crystal  space group  functional  cell volume V [Å³]  number of atoms in the cell
CdAg$_2$I$_4$  P$\bar{4}$2m  optB88-vdW  270.9  7